Task: estimate the r2SCAN+SOC result for V5MnRu4 (space group P4/mmm).
Answer: MCA energy -0.017 meV per magnetic atom and magnetization due to electron spin 0.23 T